DFT results

Within PET-OMAD-S (machine-learned potential), K$_{2}$NaInI$_{4}$ in P2/m is found to have a cell volume V (8 atoms) of 318.2 Å³. Within DFT-r2SCAN, LiSi$_{5}$BO$_{12}$ in P2 is found to have a cell volume V of 599.6 Å³ and a number of formula units Z of 2. Within r²SCAN+rVV10, In$_{2}$SnSe in I-42d is found to have a cell volume V of 522.2 Å³ and a number of atoms in the cell of 16. Ga$_{5}$Al$_{2}$N$_{5}$As$_{2}$ in Cm was studied in DFT-r2SCAN, where its cell volume V equals 386.4 Å³ and its number of atoms in the cell equals 28. Within rVV10, SnPtO$_{4}$ in C2/m is found to have a cell volume V of 151.6 Å³ and a number of atoms in the cell of 12. Within DFT-r2SCAN, AgCrP2S6 in R3 is found to have a cell volume V (hexagonal axes, 30 atoms) of 625.2 Å³. NaVO$_{2}$ in C2/m was studied in r²SCAN+U, where its cell volume V (Z = 2) equals 83.60 Å³. AgAlSnTe$_{4}$ in I-4 was studied in DFT-PBEsol, where its cell volume V equals 449.7 Å³ and its number of atoms in the cell equals 14. AgCd(NO$_{2}$)$_{3}$ in R3 was studied in DFT-r2SCAN, where its cell volume V (hexagonal axes) equals 443.8 Å³, its number of atoms in the cell equals 33 and its volume per atom equals 13.45 Å³. rutile OsO$_{2}$ was studied in DFT-r2SCAN, where its cell volume V equals 64.20 Å³, its number of formula units Z equals 2 and its volume per atom equals 10.70 Å³. Within rev-vdW-DF2, Y$_{3}$C$_{4}$I$_{2}$ in P2/c is found to have a cell volume V of 379.4 Å³, a number of formula units Z of 2 and a volume per atom of 21.08 Å³. Within rVV10, GaB$_{2}$N$_{2}$Sb in Cm is found to have a cell volume V of 233.1 Å³, a number of atoms in the cell of 12 and a volume per atom of 19.42 Å³. Hf4Nb4MgIn in Cmmm was studied in DFT-r2SCAN, where its cell volume V equals 406.4 Å³ and its number of formula units Z equals 2. Within r²SCAN+U, K$_{2}$WF$_{7}$ in P1 is found to have a cell volume V of 176.5 Å³ and a number of atoms in the cell of 10. Within DFT-r2SCAN, ordered Ta$_{0.5}$Nb$_{0.5}$W$_{2}$ in C2/m is found to have a cell volume V (12 atoms) of 198.5 Å³. Within DFT-r2SCAN, YNi$_{4}$Ge in P-6m2 is found to have a cell volume V of 83.28 Å³ and a number of formula units Z of 1. Pa$_{2}$N$_{3}$F in C2/m was studied in DFT-r2SCAN, where its cell volume V equals 326.9 Å³ and its number of formula units Z equals 4. LiAgPdI$_{6}$ in P312 was studied in r²SCAN+rVV10, where its cell volume V equals 297.2 Å³, its number of atoms in the cell equals 9 and its volume per atom equals 33.02 Å³. Ti$_{13}$Nb$_{4}$O$_{4}$N$_{15}$ in P-3m1 was studied in DFT-r2SCAN, where its cell volume V (36 atoms) equals 365.4 Å³. Tl$_{2}$MoO$_{4}$ in Fddd was studied in DFT-r2SCAN, where its cell volume V (56 atoms) equals 1147 Å³. Within DFT-r2SCAN, Sc$_{4}$SiS$_{2}$ in R-3m is found to have a cell volume V (hexagonal axes, 21 atoms) of 419.2 Å³. Within PET-OMAD-S (machine-learned potential), In$_{2}$NP in P3m1 is found to have a cell volume V (Z = 1) of 80.71 Å³. κ-Fe3AlC in Pm-3m was studied in DFT-r2SCAN (remark: doubtful), where its cell volume V equals 54.53 Å³ and its number of atoms in the cell equals 5. NaCl-type SnSe was studied in SevenNet-l3i5 (machine-learned potential), where its cell volume V equals 222.7 Å³ and its number of atoms in the cell equals 8. VZrTi$_{2}$N$_{4}$ in P4/mmm was studied in PET-OMat-S (machine-learned potential), where its cell volume V equals 81.79 Å³ and its number of atoms in the cell equals 8. HgZn2SeTe2 in Imm2 was studied in Stillinger-Weber (force field), where its cell volume V (12 atoms) equals 337.8 Å³. Within DFT-r2SCAN, K3PdH3 in P42/mnm is found to have a cell volume V (Z = 8) of 1184 Å³. Within DFT-PBEsol, BiTe3 in P4/mmm is found to have a cell volume V of 127.9 Å³ and a number of formula units Z of 1. TiSiS in I4/mmm was studied in DFT-r2SCAN, where its cell volume V (12 atoms) equals 180.1 Å³. Ba$_{3}$SrAsBiO in Imm2 was studied in DFT-HSE06, where its cell volume V equals 474.9 Å³, its number of formula units Z equals 2 and its volume per atom equals 33.92 Å³. Within PET-MAD-S 1.6+D3(BJ) (machine-learned potential), Mg$_{3}$CdZn$_{2}$S$_{6}$ in P3m1 is found to have a cell volume V of 260.7 Å³ and a number of formula units Z of 1. Within DFT-r2SCAN, Nb$_{2}$Te$_{2}$S in C2/m is found to have a cell volume V (20 atoms) of 455.3 Å³.